DFT results

## MnCdSe2 (R3m, rhombohedral)
PET-OMat-S (machine-learned potential) results
remark: not the ground state
unit-cell volume (hexagonal axes, Z = 3): 333.1 Å³
volume per atom: 27.75 Å³